DFT results

At the r2SCAN+rVV10 level, MnRhPt2 (P4/mmm) shows a unit-cell volume (Z = 1) of 57.48 Å³. According to GGA-PBEsol, Pb3SSe2 (C2/c) has a unit-cell volume (Z = 4) of 660.3 Å³ and a volume per atom of 27.51 Å³. According to GGA-PBE, SmMn2C2 (Fddd) has a unit-cell volume of 474.4 Å³ and a number of formula units Z of 8. According to r²SCAN, In5Ga3N4As4 (R3m) has a unit-cell volume (hexagonal axes) of 944.0 Å³ and a number of formula units Z of 3.